Computed values

Task: estimate the DFT (r2SCAN) result for Ni2MnSi [Fm-3m].
Answer: magnetic moment 4.29 μB per formula unit

Q: What does r2SCAN+rVV10 give for intermetallic Cs2Pt [No. 129]?
A: The magnetic moment per formula unit is 0.00 μB.

Task: estimate the DFT (r2SCAN) result for the ruthenium oxide Ru3O4 [No. 12].
Answer: magnetic moment per formula unit 0.00 μB

Q: What does DFT (r2SCAN) give for Na3BN2 [No. 136]?
A: The net moment is 0.00 μB/formula unit.